Simulation summary

amorphous Al–Hf–La–Si–O (18.9 at.% Al, 9.4 at.% Hf, 7.5 at.% La, 1.9 at.% Si and 62.3 at.% O) by r2SCAN+rVV10 (remark: a learned potential made the glass) -> gravimetric density 5.508 g/cm³, elastic modulus 118.175 GPa, mean cation coordination number 5.440, average bond length 2.071 angstrom, energy of formation ΔEf -3.448 eV per atom
Sn4PtPd3Ca2 (P-4m2, No. 115) by r2SCAN -> width of the hyperbolic frequency range 0.00 eV, mean imaginary dielectric constant ε₂ due to interband transitions at wavelengths of 800 to 2500 nm 39